First-principles data

PET-OMat-S (machine-learned potential) gives hafnium zirconium nitride (Hf2ZrN) [Immm] a cell volume V (Z = 2) of 141.3 Å³.

rVV10 gives CaO4 [P2/m] a volume of the conventional unit cell of 64.17 Å³, a number of formula units Z of 1 and a volume per atom of 12.83 Å³.

PBEsol predicts that the Ti-Fe compound Ti4Fe [I4/m] has a unit cell volume (Z = 2) of 148.4 Å³.

r2SCAN+rVV10 gives silver cadmium tin selenide (Ag2CdSn3Se8) [R-3m] a unit cell volume (hexagonal axes, 42 atoms) of 1082 Å³.

MACE-MPA-0 (machine-learned potential) gives TiO2 [P3121] a unit cell volume of 177.5 Å³ and a number of formula units Z of 3.

PET-OMat-S (machine-learned potential) predicts that vanadium nitride (V4N3) [I4/mmm] has a unit cell volume (14 atoms) of 134.4 Å³ and a volume per atom of 9.602 Å³.

MACE-MPA-0 (machine-learned potential) gives the Au-Sn-Bi compound AuSnBi [P3m1] a volume of the unit cell of 82.28 Å³, a number of atoms in the cell of 3 and a volume per atom of 27.43 Å³.

r2SCAN predicts that copper indium selenide (Cu3InSe6) [Cmmm] has a unit-cell volume of 431.1 Å³, a number of atoms in the cell of 20 and a volume per atom of 21.55 Å³.